First-principles data

formula  symmetry  system  functional  remark  result
yttrium aluminum garnet (Y3Al5O12)  -  Ta_Al defect, site 16a at 0 0 0  DD-RSH-CAM  further charges may be stable  (2+/+) thermodynamic transition level above the valence band edge 5.58 eV; (2+/+) thermodynamic transition level below the conduction band edge 2.57 eV; (+/0) thermodynamic transition level above the valence band edge 6.60 eV; (+/0) thermodynamic transition level below the conduction band edge 1.55 eV; (0/2−) thermodynamic transition level above the valence band edge 7.40 eV; (0/2−) thermodynamic transition level below the conduction band edge 0.74 eV
Ca4GeP4  P42/nmc  H_i defect  hybrid DFT (HSE06)  -  (+/0) thermodynamic transition level above the valence band edge 0.78 eV; (+/0) thermodynamic transition level below the conduction band edge 0.03 eV
alpha-trisilicon tetranitride  -  Fe_i defect  r2SCAN with HSE06 band edges  further charges may be stable  (2+/+) thermodynamic transition level above the valence band edge 1.78 eV; (2+/+) thermodynamic transition level below the conduction band edge 4.35 eV; (+/2−) thermodynamic transition level above the valence band edge 4.77 eV; (+/2−) thermodynamic transition level below the conduction band edge 1.37 eV
ordered Mg0.5Zn0.5Se  Pmn21  V_Se defect, site 2a at 0 0.38 0.26  hybrid DFT (HSE06)  further charges may be stable  (2+/0) thermodynamic transition level above the valence band edge 1.69 eV; (2+/0) thermodynamic transition level below the conduction band edge 1.29 eV; (0/2−) thermodynamic transition level above the valence band edge 2.87 eV; (0/2−) thermodynamic transition level below the conduction band edge 0.11 eV
molybdenite (moly disulfide)  P63/mmc  Ni_i defect  DD-RSH-CAM  further charges may be stable  (2+/+) thermodynamic transition level above the valence band edge 0.99 eV; (2+/+) thermodynamic transition level below the conduction band edge 0.48 eV
β-silver vanadium trioxide  Cm  Cl_O defect, site 2a at 0.43 0 0.85  r2SCAN with HSE06 band edges  further charges may be stable  (+/0) thermodynamic transition level above the valence band edge 1.43 eV; (+/0) thermodynamic transition level below the conduction band edge 1.42 eV
SrZnO2  Pnma  interstitial Zn  hybrid DFT (HSE06)  -  (2+/0) thermodynamic transition level above the valence band edge 3.11 eV; (2+/0) thermodynamic transition level below the conduction band edge 0.73 eV
Ba7Zr(BO3)6  R-3  interstitial H  r2SCAN with HSE06 band edges  -  (+/−) thermodynamic transition level above the valence band edge 3.35 eV; (+/−) thermodynamic transition level below the conduction band edge 2.39 eV
4H-zinc monosulfide  -  V_Zn defect, site 2b at 1/3 2/3 0.25  r2SCAN with HSE06 band edges  further charges may be stable  (−/2−) thermodynamic transition level above the valence band edge 1.20 eV; (−/2−) thermodynamic transition level below the conduction band edge 2.21 eV
ordered Hf0.25Ti0.75O2  P-1  Cl_O defect, site 2i at 0.42 0.63 0.65  r2SCAN with HSE06 band edges  further charges may be stable  (+/0) thermodynamic transition level above the valence band edge 3.52 eV; (+/0) thermodynamic transition level below the conduction band edge 0.54 eV
BaZnAsF  P4/nmm  La_Ba defect  r2SCAN with HSE06 band edges  -  (+/0) thermodynamic transition level above the valence band edge 0.99 eV; (+/0) thermodynamic transition level below the conduction band edge 0.01 eV
Ba2LaTaO6  P21/c  Ti_Ta defect  hybrid DFT (HSE06)  -  (−/2−) thermodynamic transition level above the valence band edge 4.72 eV; (−/2−) thermodynamic transition level below the conduction band edge 0.37 eV
Rb2YScTe4  P2/m  N_Te defect, site 2m at 0.24 0 0.7  hybrid DFT (HSE06)  -  (0/−) thermodynamic transition level above the valence band edge 0.04 eV; (0/−) thermodynamic transition level below the conduction band edge 1.72 eV
calcite-type scandium orthoborate  -  V_B defect  hybrid DFT (HSE06)  further charges may be stable  (2+/+) thermodynamic transition level above the valence band edge 1.36 eV; (2+/+) thermodynamic transition level below the conduction band edge 4.93 eV; (+/3−) thermodynamic transition level above the valence band edge 2.68 eV; (+/3−) thermodynamic transition level below the conduction band edge 3.62 eV
CaO2  C2/c  S on O's site  r2SCAN with HSE06 band edges  further charges may be stable  (+/0) thermodynamic transition level above the valence band edge 1.06 eV; (+/0) thermodynamic transition level below the conduction band edge 4.11 eV
strontium gallium tantalate  I4/m  V_Sr defect  r2SCAN with HSE06 band edges  further charges may be stable  (2+/−) thermodynamic transition level above the valence band edge 0.45 eV; (2+/−) thermodynamic transition level below the conduction band edge 5.21 eV; (−/2−) thermodynamic transition level above the valence band edge 0.80 eV; (−/2−) thermodynamic transition level below the conduction band edge 4.86 eV
Ba2TiSi2O8  P4bm  O vacancy, site 2a at 0 0 0.78  DD-RSH-CAM  further charges may be stable  (2+/+) thermodynamic transition level above the valence band edge 4.43 eV; (+/0) thermodynamic transition level above the valence band edge 6.62 eV
Ag2CdZn3Ga2S8  P1  Si_Ga defect, site 1a at 0.98 0.99 0.51  r2SCAN with HSE06 band edges  -  (+/0) thermodynamic transition level above the valence band edge 2.63 eV; (+/0) thermodynamic transition level below the conduction band edge 0.04 eV
dibarium silicide  Pnma  Si_i defect  r2SCAN with HSE06 band edges  further charges may be stable  (2+/+) thermodynamic transition level above the valence band edge 0.14 eV; (2+/+) thermodynamic transition level below the conduction band edge 0.17 eV
AgTaS3  Cmcm  Ta_Ag defect  r2SCAN with HSE06 band edges  further charges may be stable  (2+/+) thermodynamic transition level above the valence band edge 0.06 eV; (2+/+) thermodynamic transition level below the conduction band edge 0.33 eV
Sr3Ga3SbSi2O14  P321  F_O defect, site 2d at 1/3 2/3 0.78  DD-RSH-CAM  -  (+/−) thermodynamic transition level above the valence band edge 6.69 eV; (+/−) thermodynamic transition level below the conduction band edge 0.90 eV
SrLaInO4  Pca21  Zr_La defect  hybrid DFT (HSE06)  -  (+/−) thermodynamic transition level above the valence band edge 3.99 eV; (+/−) thermodynamic transition level below the conduction band edge 0.32 eV
Ti(SeO3)2  P21/c  Ti-site vanadium  hybrid DFT (HSE06)  -  (+/0) thermodynamic transition level above the valence band edge 1.35 eV; (+/0) thermodynamic transition level below the conduction band edge 2.68 eV; (0/−) thermodynamic transition level above the valence band edge 2.48 eV; (0/−) thermodynamic transition level below the conduction band edge 1.55 eV
Sr2BiV3O11  P-1  V on Bi's site  hybrid DFT (HSE06)  -  (−/2−) thermodynamic transition level above the valence band edge 3.77 eV; (−/2−) thermodynamic transition level below the conduction band edge 0.28 eV
La5O2NS4  C2/m  C_N defect  DD-RSH-CAM  further charges may be stable  (3+/2+) thermodynamic transition level above the valence band edge 1.61 eV; (3+/2+) thermodynamic transition level below the conduction band edge 1.06 eV; (2+/+) thermodynamic transition level above the valence band edge 1.87 eV; (2+/+) thermodynamic transition level below the conduction band edge 0.79 eV; (+/−) thermodynamic transition level above the valence band edge 2.12 eV; (+/−) thermodynamic transition level below the conduction band edge 0.55 eV
cadmium(II) telluride  P6422  Te_Cd defect  r2SCAN+rVV10 with HSE06 band edges  -  (0/−) thermodynamic transition level above the valence band edge 0.91 eV; (0/−) thermodynamic transition level below the conduction band edge 0.01 eV
rhombohedral tungsten(IV) sulfide  -  N_S defect, site 3a at 0 0 0.25  r2SCAN+rVV10 with HSE06 band edges  -  (0/−) thermodynamic transition level above the valence band edge 0.09 eV; (0/−) thermodynamic transition level below the conduction band edge 1.51 eV
Dy3AgGeS7  P63  Al_Ge defect  r2SCAN with HSE06 band edges  4f levels left out  (0/−) thermodynamic transition level above the valence band edge 0.04 eV; (0/−) thermodynamic transition level below the conduction band edge 2.88 eV
ordered Mg0.5Cd0.5Se  P-4m2  V_Cd defect  r2SCAN+rVV10 with HSE06 band edges  -  (−/2−) thermodynamic transition level above the valence band edge 1.52 eV; (−/2−) thermodynamic transition level below the conduction band edge 0.97 eV
Rb2Li2SiO4  P-1  Li on Rb's site, site 2i at 0.29 0.73 0.02  r2SCAN with HSE06 band edges  -  (+/0) thermodynamic transition level above the valence band edge 1.11 eV; (+/0) thermodynamic transition level below the conduction band edge 4.62 eV; (0/−) thermodynamic transition level above the valence band edge 5.64 eV
Ba2Mg(BO3)2  R-3m  V_O defect  hybrid DFT (HSE06)  -  (−/2−) thermodynamic transition level above the valence band edge 5.36 eV; (−/2−) thermodynamic transition level below the conduction band edge 1.25 eV
KAg5S3  P-62c  V_Ag defect, site 6g at 0.47 0 0  hybrid DFT (HSE06)  further charges may be stable  (+/−) thermodynamic transition level above the valence band edge 0.18 eV; (+/−) thermodynamic transition level below the conduction band edge 1.02 eV